formula & symmetry & method & result \\
\hline
monoclinic Mn₂FePd₈ & No. 12 & DFT-r2SCAN & E_above_hull 24 meV atom⁻¹; cohesive energy per atom 4.29 eV atom⁻¹; density of states at the Fermi energy 0.44 per eV per atom; bare Sommerfeld coefficient 11.3 mJ/(mol K²); ρ 10.44 g/cm^3 \\
monoclinic CeCm₅N₆ & No. 12 & DFT-r2SCAN & E_above_hull 0.0 meV atom⁻¹; cohesive energy per atom 5.90 eV atom⁻¹; density of states at the Fermi energy 0.24 per eV per atom; bare Sommerfeld coefficient 0.67 ×10⁻⁴ k_B/K per atom; ρ 12.67 g/cm^3; total moment μ_tot 0.00 μB per formula unit \\
monoclinic YScZr₂As₄ & No. 10 & DFT-r2SCAN & E_above_hull 32 meV atom⁻¹; cohesive energy per atom 5.37 eV atom⁻¹; density of states at the Fermi energy 0.44 per eV per atom; bare Sommerfeld coefficient 8.24 mJ/(mol K²); ρ 6.00 g/cm^3 \\
cubic MgIrAgIn & No. 216 & DFT-r2SCAN & E_above_hull 79 meV atom⁻¹; cohesive energy per atom 3.76 eV atom⁻¹; density of states at the Fermi energy 0.39 per eV per atom; bare Sommerfeld coefficient 3.72 mJ/(mol K²); ρ 10.71 g/cm^3; formation energy with SOC -0.216 eV atom⁻¹ \\
tetragonal Pt₁₅Zn₄Sb & No. 123 & DFT-r2SCAN & E_above_hull 13 meV atom⁻¹; cohesive energy per atom 5.02 eV atom⁻¹; density of states at the Fermi energy 0.77 per eV per atom; bare Sommerfeld coefficient 36.2 mJ/(mol K²); ρ 18.16 g/cm^3; formation energy with SOC -0.310 eV atom⁻¹ \\
ErNiGa4 & Cmcm & DFT-r2SCAN & E_above_hull 7 meV atom⁻¹; density of states at the Fermi energy 0.29 per eV per atom; bare Sommerfeld coefficient 4.08 mJ/(mol K²); ρ 8.46 g/cm^3 \\
monoclinic ordered W₀.₇₅Mo₂.₂₅Ge & No. 6 & DFT-r2SCAN & E_above_hull 49 meV atom⁻¹; cohesive energy per atom 5.71 eV atom⁻¹; density of states at the Fermi energy 0.46 per eV per atom; bare Sommerfeld coefficient 4.32 mJ/(mol K²); ρ 11.74 g/cm^3; formation energy with SOC -0.068 eV atom⁻¹ \\
trigonal Nb₃V₈Al & No. 156 & DFT-r2SCAN & E_above_hull 108 meV atom⁻¹; cohesive energy per atom 5.06 eV atom⁻¹; density of states at the Fermi energy 1.11 per eV per atom; bare Sommerfeld coefficient 31.6 mJ/(mol K²); ρ 6.65 g/cm^3 \\
tetragonal Y₂Au₂Sn & No. 127 & DFT-r2SCAN & E_above_hull 40 meV atom⁻¹; cohesive energy per atom 4.59 eV atom⁻¹; density of states at the Fermi energy 0.36 per eV per atom; bare Sommerfeld coefficient 4.20 mJ/(mol K²); ρ 9.78 g/cm^3; formation energy with SOC -0.944 eV atom⁻¹ \\
rhombohedral Ti₂AsTe₂ & No. 166 & r2SCAN+rVV10 & E_above_hull 0.0 meV atom⁻¹; cohesive energy per atom 4.52 eV atom⁻¹; density of states at the Fermi energy 0.45 per eV per atom; bare Sommerfeld coefficient 5.35 mJ/(mol K²); ρ 6.14 g/cm^3; formation energy with SOC -0.933 eV atom⁻¹ \\
orthorhombic ScCoZn & No. 62 & DFT-r2SCAN & E_above_hull 121 meV atom⁻¹; cohesive energy per atom 3.63 eV atom⁻¹; density of states at the Fermi energy 0.53 per eV per atom; bare Sommerfeld coefficient 3.78 mJ/(mol K²); ρ 6.07 g/cm^3 \\
rhombohedral ScZr₂Co₉ & No. 166 & DFT-r2SCAN & E_above_hull 54 meV atom⁻¹; cohesive energy per atom 5.00 eV atom⁻¹; density of states at the Fermi energy 0.99 per eV per atom; bare Sommerfeld coefficient 28.0 mJ/(mol K²); ρ 7.85 g/cm^3 \\
tetragonal Sr₂Pt₄P₃ & No. 119 & DFT-r2SCAN & E_above_hull 12 meV atom⁻¹; cohesive energy per atom 5.09 eV atom⁻¹; density of states at the Fermi energy 0.53 per eV per atom; bare Sommerfeld coefficient 11.25 mJ/(mol K²); ρ 10.26 g/cm^3; formation energy with SOC -1.011 eV atom⁻¹ \\
Li4AgPu3S8 & R-3m & DFT-r2SCAN & E_above_hull 26 meV atom⁻¹; cohesive energy per atom 4.24 eV atom⁻¹; density of states at the Fermi energy 0.43 per eV per atom; bare Sommerfeld coefficient 16.2 mJ/(mol K²); ρ 5.73 g/cm^3; formation energy with SOC -1.591 eV atom⁻¹ \\
hexagonal Hf₆RuTe₂ & No. 189 & DFT-r2SCAN & E_above_hull 68 meV atom⁻¹; cohesive energy per atom 5.96 eV atom⁻¹; density of states at the Fermi energy 0.50 per eV per atom; bare Sommerfeld coefficient 10.53 mJ/(mol K²); ρ 12.61 g/cm^3; formation energy with SOC -0.510 eV atom⁻¹ \\
monoclinic Mg₂PdAu₆ & No. 12 & DFT-r2SCAN & E_above_hull 29 meV atom⁻¹; cohesive energy per atom 3.51 eV atom⁻¹; density of states at the Fermi energy 0.29 per eV per atom; bare Sommerfeld coefficient 6.21 mJ/(mol K²); ρ 14.49 g/cm^3; formation energy with SOC -0.399 eV atom⁻¹ \\